Calculated properties

[HSE06] antifluorite Li2Te: conventional cell volume = 271.3 Å³, number of atoms in the cell = 12
[GFN1-xTB (tight binding)] CSi2 (space group Imm2): unit cell volume (Z = 4) = 171.3 Å³
[r2SCAN] Ag3Cu5O4 (space group C2): unit cell volume (24 atoms) = 354.4 Å³
[r2SCAN] Tl4PbBi3 (space group I4/mcm): unit cell volume = 1027 Å³, number of formula units Z = 4
[r2SCAN] DyMg3 (space group Fm-3m): cell volume (Z = 4) = 387.4 Å³
[r2SCAN+SOC] Cs2K2Mg4SbAs3 (space group I4mm): volume of the conventional unit cell = 742.4 Å³, number of atoms in the cell = 24, volume per atom = 30.93 Å³
[r2SCAN+U+rVV10] Ti2O3 (space group I213): unit-cell volume = 876.0 Å³, number of atoms in the cell = 80
[r2SCAN] PrTi3Bi4 (space group Fmmm): volume of the unit cell (Z = 8) = 1556 Å³, volume per atom = 24.32 Å³